{"compound": "K₃O₆SbSr₂", "space_group": "#12", "method": "DFT (r2SCAN)", "unit-cell volume [Å³]": 398.6, "number of atoms in the cell": 24}
{"compound": "Ba₂MoN₄Zn", "space_group": "#59", "method": "DFT (r2SCAN)", "conventional cell volume [Å³]": 277.9, "number of formula units Z": 2, "volume per atom [Å³]": 17.37}
{"compound": "Ti3Zn2NiInAl2", "space_group": "Amm2", "method": "optPBE-vdW", "unit-cell volume [Å³]": 285.8, "number of atoms in the cell": 18, "volume per atom [Å³]": 15.88}
{"compound": "BGa₂InP₄", "space_group": "#160", "method": "HISS", "volume of the unit cell (hexagonal axes, Z = 3) [Å³]": 457.7, "volume per atom [Å³]": 19.07}
{"compound": "HfLi₄O₆Zr", "space_group": "#5", "method": "MACE-MPA-0 (machine-learned potential)", "unit cell volume [Å³]": 247.4, "number of formula units Z": 2}
{"compound": "ordered Hf₀.₅Ti₀.₅NbCoSi₂", "space_group": "#8", "method": "hybrid DFT (HSE06)", "unit-cell volume (20 atoms) [Å³]": 282.8}
{"compound": "Au₃In", "space_group": "#123", "method": "hybrid DFT (HSE06)", "volume of the unit cell [Å³]": 75.52, "number of atoms in the cell": 4}
{"compound": "Nb3Pt2", "space_group": "I4/mmm", "method": "PET-OMat-S (machine-learned potential)", "cell volume V (10 atoms) [Å³]": 169.4}
{"compound": "KNbS₂", "space_group": "#194", "method": "BEEF-vdW", "volume of the conventional unit cell [Å³]": 164.7, "number of formula units Z": 2}
{"compound": "NbTaVW", "space_group": "#216", "method": "DFT (LDA)", "unit cell volume [Å³]": 247.5, "number of atoms in the cell": 16}
{"compound": "AuF₆Sr₂", "space_group": "#64", "method": "DFT (r2SCAN)", "unit cell volume [Å³]": 576.0, "number of atoms in the cell": 36}
{"compound": "RhPt2Bi2Te2", "space_group": "R3m", "method": "r2SCAN+rVV10", "unit cell volume (hexagonal axes) [Å³]": 506.1, "number of atoms in the cell": 21}
{"compound": "AgSc₂Zr₂", "space_group": "#139", "method": "DFT (r2SCAN)", "cell volume V (Z = 2) [Å³]": 221.0, "volume per atom [Å³]": 22.10}
{"compound": "AsSiTa", "space_group": "#151", "method": "mBEEF", "volume of the unit cell [Å³]": 135.3, "number of formula units Z": 3}
{"compound": "Hg₃SSe₅Zn₃", "space_group": "#156", "method": "GAM", "unit cell volume (Z = 1) [Å³]": 336.3}
{"compound": "C₆PtTh", "space_group": "#164", "method": "DFT (r2SCAN)", "unit cell volume (Z = 2) [Å³]": 198.4, "volume per atom [Å³]": 12.40}